Simulation summary

Calculations on KClF4 in I4/mcm with DFT-HSE06 yield a volume of the conventional unit cell of 416.6 Å³ and a number of formula units Z of 4.
Calculations on NaO3Cl in P213 with DFT-HSE06 yield a volume of the conventional unit cell of 290.1 Å³ and a number of atoms in the cell of 20.
With MACE-MPA-0 (machine-learned potential), we obtain for trigonal Cu2 Ga1 O4 Sc1 in P-3m1 a volume of the conventional unit cell of 99.35 Å³, a number of formula units Z of 1 and a volume per atom of 12.42 Å³.
Calculations on tetragonal Nb2 Ni1 in P4/nmm with DFT-HSE06 yield a volume of the conventional unit cell of 92.31 Å³ and a number of atoms in the cell of 6.
With DFT-r2SCAN, we obtain for orthorhombic As1 Mn2 P1 in Pmmn a volume of the conventional unit cell of 127.0 Å³ and a number of formula units Z of 2.
Calculations on Y3Mg3IrCuAl in P-6 with DFT-r2SCAN yield a volume of the conventional unit cell of 198.3 Å³ and a number of formula units Z of 1.
With DFT-r2SCAN, we obtain for rhombohedral C2 In2 Zr3 in R-3m a volume of the conventional unit cell (hexagonal axes, 21 atoms) of 375.5 Å³.
With r²SCAN+rVV10, we obtain for orthorhombic Cs2 F1 Nb1 O3 in Amm2 a volume of the conventional unit cell of 512.7 Å³ and a number of atoms in the cell of 28.
With HSEsol, we obtain for rhombohedral silver tantalate in R-3c a volume of the conventional unit cell (hexagonal axes, 30 atoms) of 354.6 Å³.
Calculations on hexagonal Al3 Au1 La3 Sn2 in P-62m with DFT-r2SCAN yield a volume of the conventional unit cell of 229.7 Å³ and a number of atoms in the cell of 9.
With SevenNet-0 (machine-learned potential), we obtain for tetragonal Ga2 Mn2 Y1 in P4/nmm a volume of the conventional unit cell (10 atoms) of 178.6 Å³.
With r²SCAN+rVV10, we obtain for cinnabar (HgS) in P3121 a volume of the conventional unit cell (Z = 3) of 142.9 Å³.